Task: estimate the WC result for intermetallic Fe₅Co in No. 189 (remark: doubtful: it includes the strain energy of another functional's geometry).
Answer: mixing enthalpy (reference states: Co and Fe, both in space group P63/mmc) 20.72 meV atom⁻¹